DFT results

| Formula | Symmetry | Case | Theory | Remark | Result |
|---|---|---|---|---|---|
| Co3Fe | R-3m | - | DFT (PBEsol) | - | near-Fermi-level density of states (DOS, window half-width ≈ 0.4 eV) 1.240 states/eV per atom; electron spin polarization in an energy window around E_F -36.35 %; maximum local spin moment 2.216 μB |
| MgCd2S3 | Immm | +3% shear strain between [010] and [001] | DFT (PBEsol) | - | frequency of the lowest Γ-point optical mode (negative values denote imaginary frequencies) 78.42 cm⁻¹; average κ_L at 300 K 2.830 W m-1 K-1; average κ_L at 300 K (isotopically pure) 2.841 W m-1 K-1 |
| InP(110) (F-43m) grown on Li3NbO4(110) (I-43m) | - | - | r2SCAN+rVV10 with HSE06 band edges | - | E_v(film) - E_v(substrate) 2.64 eV; E_c(film) - E_c(substrate) -1.46 eV |
| CuMgSr2 | P4mm | - | HSE06 hybrid DFT | - | frequency of the lowest Γ-point optical mode (negative values denote imaginary frequencies) 54.58 cm⁻¹ |
| RhMg2Ca8 | C2/m | - | r2SCAN+SOC | doubtful: it includes the strain energy of another functional's geometry | ΔH_f -0.10 eV per atom |
| CaV1.5Al0.5O4 | P21/c | substitutionally disordered alloy | r2SCAN+U | - | average sphere-integrated spin moment magnitude per V atom 1.50 μB |
| Co6TiAs4 | P-6m2 | - | r2SCAN + SOC | - | magnetocrystalline anisotropy constant -0.37 MJ/m³; magnetic anisotropy ΔE -0.046 meV per magnetic atom; spin contribution to the magnetization 0.41 T |
| RhV7 | Im-3m | - | r2SCAN+DMFT at 600 K with a fixed double counting | with mostly assumed scattering | electronic thermal conductivity κ_e in the paramagnetic state at 600 K from DMFT 60.0 W m-1 K-1 |
| Mo2Te3S | P3m1 | - | r2SCAN+rVV10 | - | electron effective mass 0.86 m₀ |
| PrAuSb2 | P4/nmm | - | r2SCAN+rVV10 | - | ε_2 at 0.5 eV excluding the intraband (Drude) term 20; ε_2 at 0.75 eV excluding the intraband (Drude) term 24; ε_2 at 1 eV excluding the intraband (Drude) term 18; ε_2 at 1.25 eV excluding the intraband (Drude) term 19; ε_2 at 1.5 eV excluding the intraband (Drude) term 20; ε_2 at 2 eV excluding the intraband (Drude) term 23 |
| MnY6Si2S14 | P3 | - | r2SCAN meta-GGA | - | slope of E_g versus pressure -37.9 meV/GPa; calculated hydrostatic deformation potential of the gap (dE_g/dlnV) 2.70 eV; calculated direct-gap volume deformation potential a_V 2.60 eV; logarithmic volume derivative of the magnetic moment 0.02; modulus of hydrostatic compression 71.4 GPa |
| Pd2Co3La | Cmmm | -3% axial strain along [010] at fixed cross-section | r2SCAN+rVV10 | - | net spin moment 0.84 Bohr magnetons per atom |
| FeCsBP3O11 | Pnma | - | r2SCAN+U | - | effective mass of holes in the b direction 2.7 m₀; effective mass of holes in the a direction 7.9 m₀; m_h* along c 9.7 m₀ |
| ScYGe2O7 | C2 | biaxially strained by -0.8% in the (001) plane | HSE06 hybrid DFT | - | cell parameter a 6.739 angstrom; unit-cell edge length b 8.789 angstrom; c-axis length 4.932 angstrom; ρ 4.537 g/cc; ⟨d_NN⟩ 1.818 angstrom; minimum distance from O to its nearest neighbors 1.741 angstrom |
| Pt2Rh3Fe4 | C2/m | - | r2SCAN + SOC | - | magnetocrystalline anisotropy constant 2.53 MJ/m³; magnetic anisotropy ΔE 0.49 meV per magnetic atom; magnetocrystalline anisotropy field μ₀H_A 4.1 T; hardness parameter κ 1.15; theoretical maximum energy product 475 kJ/m³; spin contribution to the magnetization 1.55 T |
| Ga2ZnZr2 | C2/m | - | r2SCAN meta-GGA | - | calculated E_g 0.00 eV |